Calculated properties

tin ditelluride (SnTe2) [R-3m] was studied in r2SCAN+rVV10, where its interband ε_2 at 0.5 eV equals 27, its interband ε_2 at 0.75 eV equals 35, its interband ε_2 at 1 eV equals 37, its interband ε_2 at 1.25 eV equals 26, its interband ε_2 at 1.5 eV equals 20 and its interband ε_2 at 2 eV equals 13.

Within DFT (r2SCAN), NbW2Mo3 [Cmmm] is found to have an interband ε_2 at 0.5 eV of 38, an interband ε_2 at 0.75 eV of 24, an interband ε_2 at 1 eV of 28, an interband ε_2 at 1.25 eV of 31, an interband ε_2 at 1.5 eV of 32 and an interband ε_2 at 2 eV of 28.

Within DFT (r2SCAN), La4Ni2InB6 [R-3m] is found to have an interband ε_2 at 3 eV of 16 and an interband ε_2 at 5 eV of 8.3.

Within DFT (r2SCAN), Li2ZrAs2 [P-3m1] is found to have an interband ε_2 at 3 eV of 5.0 and an interband ε_2 at 5 eV of 9.3.

Within DFT (r2SCAN), PrAg2In [Fm-3m] is found to have an interband ε_2 at 0.5 eV of 25, an interband ε_2 at 0.75 eV of 30, an interband ε_2 at 1 eV of 23, an interband ε_2 at 1.25 eV of 19, an interband ε_2 at 1.5 eV of 18 and an interband ε_2 at 2 eV of 23.

Sr3Ga3Al8 [Immm] was studied in DFT (r2SCAN), where its interband ε_2 at 3 eV equals 17 and its interband ε_2 at 5 eV equals 3.7.

Within DFT (r2SCAN), La3AgN3 [P4/mmm] is found to have an interband ε_2 at 3 eV of 6.3 and an interband ε_2 at 5 eV of 6.2.

Mg4In3Bi4 [Immm] was studied in r2SCAN+rVV10, where its interband ε_2 at 3 eV equals 20 and its interband ε_2 at 5 eV equals 4.3.

Within DFT (r2SCAN), Pd5GaSb [P4/mmm] is found to have an interband ε_2 at 3 eV of 10 and an interband ε_2 at 5 eV of 5.7.

MgPtCuZn [F-43m] was studied in DFT (r2SCAN), where its interband ε_2 at 3 eV equals 8.0 and its interband ε_2 at 5 eV equals 4.5.

Ca2ZnIn3 [Cm] was studied in DFT (r2SCAN), where its interband ε_2 at 3 eV equals 15 and its interband ε_2 at 5 eV equals 4.4.

Y2RhIr4B4 [Fmmm] was studied in DFT (r2SCAN), where its interband ε_2 at 0.5 eV equals 23, its interband ε_2 at 0.75 eV equals 13, its interband ε_2 at 1 eV equals 23, its interband ε_2 at 1.25 eV equals 27, its interband ε_2 at 1.5 eV equals 24 and its interband ε_2 at 2 eV equals 19.

La2Pd3Si [Fmmm] was studied in DFT (r2SCAN), where its interband ε_2 at 3 eV equals 11 and its interband ε_2 at 5 eV equals 6.6.

Li3Pt2P [I41/amd] was studied in DFT (r2SCAN), where its interband ε_2 at 0.5 eV equals 39, its interband ε_2 at 0.75 eV equals 38, its interband ε_2 at 1 eV equals 27, its interband ε_2 at 1.25 eV equals 23, its interband ε_2 at 1.5 eV equals 17 and its interband ε_2 at 2 eV equals 21.

Within DFT (r2SCAN), Sc2Au3 [I4/mmm] is found to have an interband ε_2 at 3 eV of 13 and an interband ε_2 at 5 eV of 10.

Within DFT (r2SCAN), ScZr3C2 [P-3m1] is found to have an interband ε_2 at 0.5 eV of 66, an interband ε_2 at 0.75 eV of 39, an interband ε_2 at 1 eV of 28, an interband ε_2 at 1.25 eV of 17, an interband ε_2 at 1.5 eV of 11 and an interband ε_2 at 2 eV of 9.4.

MgAu2ZnAl [P3m1] was studied in DFT (r2SCAN), where its interband ε_2 at 0.5 eV equals 20, its interband ε_2 at 0.75 eV equals 6.6, its interband ε_2 at 1 eV equals 12, its interband ε_2 at 1.25 eV equals 19, its interband ε_2 at 1.5 eV equals 13 and its interband ε_2 at 2 eV equals 24.

Within r2SCAN+rVV10, EuIn2As2 [P63/mmc] is found to have an interband ε_2 at 3 eV of 15 and an interband ε_2 at 5 eV of 11.

Zr2Ti [Pnma] was studied in DFT (r2SCAN), where its interband ε_2 at 3 eV equals 16 and its interband ε_2 at 5 eV equals 7.5.

Within DFT (r2SCAN), LaMnAuGe2 [I-4m2] is found to have an interband ε_2 at 0.5 eV of 18, an interband ε_2 at 0.75 eV of 33, an interband ε_2 at 1 eV of 28, an interband ε_2 at 1.25 eV of 22, an interband ε_2 at 1.5 eV of 16 and an interband ε_2 at 2 eV of 17.

Nb10C7 [C2/m] was studied in DFT (r2SCAN), where its interband ε_2 at 3 eV equals 17 and its interband ε_2 at 5 eV equals 11.

LaTa4N6 [Cmcm] was studied in DFT (r2SCAN), where its interband ε_2 at 3 eV equals 7.8 and its interband ε_2 at 5 eV equals 7.0.

Within DFT (r2SCAN), TaCo4Al3 [I4/mmm] is found to have an interband ε_2 at 3 eV of 18 and an interband ε_2 at 5 eV of 9.0.

Within DFT (r2SCAN), Y2ScRh5Si2 [P4/mbm] is found to have an interband ε_2 at 3 eV of 10 and an interband ε_2 at 5 eV of 9.2.

Within DFT (r2SCAN), DyNi4B [P6/mmm] is found to have an interband ε_2 at 3 eV of 11 and an interband ε_2 at 5 eV of 7.0.

Within DFT (r2SCAN), Sc2ZrIr [Pnma] is found to have an interband ε_2 at 0.5 eV of 63, an interband ε_2 at 0.75 eV of 38, an interband ε_2 at 1 eV of 31, an interband ε_2 at 1.25 eV of 30, an interband ε_2 at 1.5 eV of 25 and an interband ε_2 at 2 eV of 18.

Within DFT (r2SCAN), Ca2Zn4AlSi3 [P-4m2] is found to have an interband ε_2 at 0.5 eV of 18, an interband ε_2 at 0.75 eV of 18, an interband ε_2 at 1 eV of 16, an interband ε_2 at 1.25 eV of 12, an interband ε_2 at 1.5 eV of 10 and an interband ε_2 at 2 eV of 18.

Within DFT (r2SCAN), LaAg2Al [P63/mmc] is found to have an interband ε_2 at 3 eV of 7.0 and an interband ε_2 at 5 eV of 7.4.

Within DFT (r2SCAN), SrMgGaAl2 [Imm2] is found to have an interband ε_2 at 3 eV of 21 and an interband ε_2 at 5 eV of 4.2.

Within DFT (r2SCAN), Y2NiPtAl4 [Amm2] is found to have an interband ε_2 at 3 eV of 11 and an interband ε_2 at 5 eV of 8.5.

Within DFT (r2SCAN), YGa3 [R-3m] is found to have an interband ε_2 at 3 eV of 16 and an interband ε_2 at 5 eV of 7.8.

Within DFT (r2SCAN), Ti7GaN2 [Fm-3m] is found to have an interband ε_2 at 3 eV of 16 and an interband ε_2 at 5 eV of 9.1.